We ran r²SCAN on Fe2Zn2OTe3 [P-4m2] and found that its minimum Zn–O interatomic distance is 2.12 Å and its minimum Fe–Te interatomic distance is 2.60 Å.

When C11H15N5O3S [P21] is calculated with r²SCAN+rVV10, the conduction-band effective mass along c is 12 m₀ and the electron effective mass along the b axis is 20 m₀.

When L21 AlPd2Zr (biaxially strained by +3% in the (001) plane) is calculated with r²SCAN, the cell volume per atom is 16.8 Å³/atom.

We ran r²SCAN on Al12Bi2Sr6O27 [R3] and found that its minimum Al–O interatomic distance is 1.74 Å, its minimum Bi–O interatomic distance is 2.18 Å and its minimum Sr–O interatomic distance is 2.47 Å.

We ran r²SCAN on KPtTeO6 [P312] and found that its Curie temperature is 23 K, its magnetic transition temperature (MFA) is 47 K, its Curie–Weiss θ is 47 K and its bandwidth of spin-wave excitations is 58 meV.

When MgZrPtAg [F-43m] is calculated with LDA, the formation energy is -0.62 eV per atom.

When Sn migration by the vacancy mechanism in InP (zinc-blende, on In's site, paired with a vacancy of In, charge -2) is calculated with RPA+ on r²SCAN's orbitals (remark: this method missed its lab check), the migration energy for three-dimensional diffusion is 2.00 eV.

We ran r²SCAN with HSE06 band edges on an O-site vacancy in Hf2BaO5 [C2/m] (4i site at (0.3, 0, 0.62)) (remark: further charges may be stable) and found that its FWHM at room temperature of the luminescence from hole capture by a centre of charge +1 is 0.66 eV.

When PdCo2Ti2 [P4/mbm] is calculated with r²SCAN, the real part ε1 of the complex permittivity for 633 nm light is 3.6 and the imaginary part of the dielectric function at 633 nm is 26.

We ran r²SCAN with HSE06 band edges on a Si-site vacancy in chalcopyrite-type BeSiP2 (remark: further charges may be stable) and found that its (+/2+) defect level above the top of the valence band is 0.35 eV, its (+/2+) defect level below the bottom of the conduction band is 1.53 eV, its (0/+) defect level above the top of the valence band is 0.93 eV and its donor ionization energy (0/+) is 0.94 eV.

We ran PET-OMat-S (machine-learned potential) on AgInSn2 [P4/mmm] (+4.5% shear strain between [100] and [001]) and found that its lowest zone-center optical phonon frequency (negative if imaginary) is 35.80 1/cm.

We ran r²SCAN on monoclinic scandium oxyfluoride (temperature: 600 K) and found that its cubic anharmonic force as a percentage of the harmonic force at classical thermal displacements is 19, its 4ph percentage of the scattering rate of heat-carrying modes is 14 and its coherences' conductivity κC as a percentage of total lattice thermal conductivity is 20.

We ran r²SCAN+rVV10 on cubic CdSe(111)A on top of Ag2BaSnSe4(010) and found that its work of separation is 0.666 J/m2 and its shortest nearest-neighbour distance across the interface is 2.55 Å.

When Sn3Ca2O8 [P6_3mc] is calculated with r²SCAN, the me* is 0.37 m₀.

We ran HSE06+SOC on valence-band holes in Sr2TeS [R-3m] and found that its S (900 K, doping 1e+18 cm⁻³) is 583 μV/K, its S (900 K, doping 1e+19 cm⁻³) is 386 μV/K, its S (900 K, doping 1e+20 cm⁻³) is 206 μV/K and its S (900 K, doping 1e+21 cm⁻³) is 90 μV/K.

We ran r²SCAN on Bi2K4O5 [P-1] and found that its electron DOS mass mde is 2.2 m₀, its conduction band effective density of states Nc at room temperature is 8.2e+19 cm⁻³, its energy separation between the two lowest conduction bands is 0.18 eV, its mh* is 8.4 m₀, its valence band DOS mass is 9.3 m₀ and its effective density of states in the valence band at room temperature is 7.2e+20 cm⁻³.